Computed values

| Compound | Symmetry | Case | Method | Remark | Result | lab value |
|---|---|---|---|---|---|---|
| Sn4 Zr5 | P6₃/mcm | - | r²SCAN | - | Ep,mid/Ep,max of the three principal plasma energies 0.61; solar absorptivity of a planar surface 48 %; negative of the ratio of the real to the imaginary part of the permittivity at 1550 nm 0.00; reflectance R at λ = 1550 nm 61 %; reflectance difference between polarizations at 1550 nm 11 points | - |
| Cd2 O4 Pb1 | Pbam | - | r²SCAN | - | calculated band-gap energy 0.3 eV | Cd2 O4 Pb1 (amorphous): optical gap 1.8 eV |
| Ag3 Cl1 F4 | Cc | - | r²SCAN | - | dNN(Ag–F) 2.10 Å; dNN(Ag–Cl) 2.45 Å | - |
| N4 Ti5 Zr1 | C2/m | - | revTPSS | - | cell volume per atom 12 Å³ per atom | - |
| B1 Ga2 In1 P1 Sb3 | Cm | - | HSE06 | - | formation energy from the elements 0.0 eV per atom | - |
| Al1 Pt2 Sr1 Zn1 | I4̄m2 | - | r²SCAN | - | density of states at the Fermi energy including spin-orbit interaction 0.38 per eV per atom | - |
| Mg8 Pd1 | I4/mmm | (101)-oriented surface, outermost layer 3 Mg, subsurface Mg₂Pd | r²SCAN | - | workfunction 3.5 eV | - |
| hexagonal tungsten carbide (112̄0) grown on hexagonal palladium silicide (112̄1) | - | - | r2SCAN+rVV10 | - | work of separation 3.39 J/m^2; minimum atom–atom distance between film and substrate 1.88 Å; ΔΦ (WC relative to Pd₂Si) -0.373 eV | - |
| Ru1 W1 Zn1 | P4/nmm | - | r²SCAN | - | EFG Vzz (W) 1.97 ×10²¹ V/m²; quadrupole asymmetry parameter for tungsten 0.00; EFG Vzz (Ru) -8.54 ×10²¹ V/m²; quadrupole asymmetry parameter for ruthenium 0.00; Ru quadrupolar coupling constant CQ (absolute value) 94.9 MHz; highest ν_NQR(Ru) 28.5 MHz | - |
| C1 Ga1 Sc1 Ti2 | P4/mmm | - | r²SCAN | - | EFG Vzz (C) 0.64 ×10²¹ V/m²; quadrupole asymmetry parameter for carbon 0.00 | - |
| Ca1 O3 Sn2 | Pnma | nanosheet, 2L | TPSS | - | surface ionisation energy 4.8 eV | - |
| Ca5GaCl5 | C2/m | - | r2SCAN+rVV10 | - | DOS effective mass md* of the conduction band 0.60 m0; electron effective density of states (Nc) at 300 K 1.2e+19 cm⁻³; energy separation to the next conduction band 0.08 eV; effective hole mass 1.0 m0; mh* (DOS) 1.9 m0; VB effective density of states at 300 K 6.3e+19 cm⁻³ | - |
| AgAl | Cmcm | - | r²SCAN | - | mass density 6.704 g/cm3; mean distance to the closest neighbouring atom 2.625 Å; length of lattice vector a 2.958 Å; lattice constant b 10.46 Å; c lattice constant 4.317 Å; Al-site bond length averaged over the 7 nearest neighbours 2.798 Å | - |
| F6 N1 O2 Ta1 | C2/m | - | HSE06+BSE | - | exciton binding energy (lowest direct state) 3.212 eV; lowest bright exciton energy 4.163 eV; n(589 nm) with excitonic effects 1.609 | - |
| gallium niobate | C2/m | F incorporated on the O sublattice (FO), 4i position, fractional coordinates 0.14, 0, 0.02 | r2SCAN with HSE06 band edges | further charges may be stable | E_ZPL (hole capture, initial charge 0) 4.09 eV; structural relaxation energy after a defect of charge 0 captures a hole 0.72 eV; average phonon energy for hole capture in charge state 0 91 meV; lower-bound estimate of the Huang–Rhys parameter S for hole trapping in charge state 0 7.9; classical barrier ΔEb for non-radiative hole capture in the 0 charge state 3.98 eV; emission peak energy for radiative hole capture in charge state 0 3.38 eV | - |
| N2 O7 Pt1 | P2₁/m | - | r2SCAN+rVV10 | - | magnetization M 0.0 μ_B/atom | - |
| Br1 Cr2 I1 Te2 | Pmm2 | nanosheet, 2L | r2SCAN+rVV10 | - | magnetization M 1.0 μ_B/atom | - |
| Ca2 Cu3 Ga4 | Fmmm | - | r²SCAN | - | free-carrier plasma energy without interband screening 5.34 eV; lowest unscreened intraband plasma energy over electric-field directions 5.21 eV; lowest volume plasmon energy Ep 12.97 eV; negative of the ratio of the real to the imaginary part of the permittivity at 633 nm 0.92; solar absorptance αs (opaque) 29 %; light transmittance τv of a 10 nm layer 26 % | - |
| amorphous (La₂O₃)₀.₄₁₇(HfO₂)₀.₃₃₃(Y₂O₃)₀.₁₃₃(Ta₂O₅)₀.₁₁₇ | - | - | r2SCAN+rVV10 | a learned potential made the glass | Cahill–Pohl κ_min at 300 K 0.77 W/mK; Cahill-Pohl minimum thermal conductivity at high temperature 0.84 W/mK; longitudinal sound velocity vl 4.56 km/s; shear wave velocity 2.30 km/s | - |
| gadolinium hexaboride | Pm3̄m | - | r²SCAN | - | average Bader charge of Gd 1.82 e; average Bader charge of B -0.30 e | - |
| Ta2W2O11 | R-3m | holes | HSE06 + spin-orbit coupling | - | thermoelectric power at 900 K and a carrier density of 1e+18 cm⁻³ 859 μV K⁻¹; thermoelectric power at 900 K and a carrier density of 1e+19 cm⁻³ 660 μV K⁻¹; thermoelectric power at 900 K and a carrier density of 1e+20 cm⁻³ 462 μV K⁻¹; thermoelectric power at 900 K and a carrier density of 1e+21 cm⁻³ 262 μV K⁻¹ | - |
| InGa3N4 | P-43m | - | r²SCAN | - | cell volume per atom 12 Å³ per atom | - |
| Bi1 Cu4 O4 | P4/nmm | - | r2SCAN+rVV10 | - | mass density 6.89 g/cm3; ΔE vs. competing phases 142 meV/atom; cohesion energy 4.07 eV per atom; DOS(EF) 0.39 per eV per atom | - |
| As1 Bi2 Mg6 N1 | Fm3̄m | conduction electrons | r2SCAN + spin-orbit coupling | The undoped crystal's own electrons and holes change the coefficient by 10 μV/K or more up to 10¹⁸ per cm³ at 900 K, and the second set's often at heavier doping and lower temperature too. Those values hang on the gap, and on giving electrons and holes the same relaxation time. r2SCAN usually makes a gap too narrow. HSE06 gives these bands a gap of 0.39 eV | thermoelectric power at 300 K and a carrier density of 1e+18 cm⁻³ -114 μV K⁻¹; thermoelectric power at 300 K and a carrier density of 1e+19 cm⁻³ -49 μV K⁻¹; thermoelectric power at 300 K and a carrier density of 1e+20 cm⁻³ -85 μV K⁻¹ | - |